Calculated properties

Crystal; Space group; Functional; Hull distance [meV per atom]; E_coh per atom [eV/atom]; Electronic density of states at the Fermi level N(E_F) [per eV per atom]; Band value of the electronic specific heat coefficient [mJ/(mol K²)]; Volumetric mass density [g/cm3]; ΔE_f with SOC [eV/atom]
Ba3La3ScTe8; No. 166; r²SCAN+rVV10; 64; 4.75; 0.39; 13.7; 5.37; -1.837